Simulation summary

Calculations on BaZrN2 [P4/nmm] with r2SCAN meta-GGA yield an E_form of -1.53 eV/atom. Calculations on Ruddlesden–Popper SrLa2Fe2O7 [I4/mmm, no. 139] with HSE06 hybrid DFT yield a theoretical min. direct gap of 3.85 eV. With r2SCAN meta-GGA, we obtain for Zr3Fe2Zn3 [P-62m] a Zr 4d PDOS at E_F (states/eV/Zr atom) of 0.89, a Fe 3d PDOS at E_F (states/eV/Fe atom) of 0.65 and a Zn 3d PDOS at E_F (states/eV/Zn atom) of 0.011. With r2SCAN meta-GGA, we obtain for Ag5AuF4 [Cm, no. 8] a vib. free energy (50 K) of 27 meV per atom, a vib. free energy (100 K) of 22 meV per atom, a vib. free energy (200 K) of -2 meV per atom, a vib. free energy (298 K) of -36 meV per atom, a vib. free energy (600 K) of -185 meV per atom and a vib. free energy (1000 K) of -442 meV per atom. Calculations on Y2CoP [Amm2, no. 38] with r2SCAN meta-GGA yield a Co-site V_zz of 3.09 ×10²¹ V/m², a Co-site field-gradient asymmetry parameter of 0.86, a Co NQCC (absolute value) of 31.4 MHz, a highest nuclear quadrupole resonance frequency of cobalt of 6.19 MHz, a P-site V_zz of -2.44 ×10²¹ V/m² and a P-site field-gradient asymmetry parameter of 0.09. With DFT (PBEsol), we obtain for NaAgCu2Zr2S6 [Amm2, no. 38] (superlattice with a 1 + 1 repeat) a volume of 18.2 Å³ per atom. Calculations on Nb2Rh2InSb [I-42d, no. 122] with r2SCAN meta-GGA (remark: signs depend on the cell's orientation) yield an e14 of 0.85 C m⁻² and an e36 of 0.88 C m⁻². Calculations on La2Pd3Si5 [Ibam, no. 72] with r2SCAN meta-GGA yield a reflectivity (450 nm) of 47 %, a reflectivity (550 nm) of 49 %, a reflectivity (633 nm) of 50 % and a reflectivity (650 nm) of 50 %.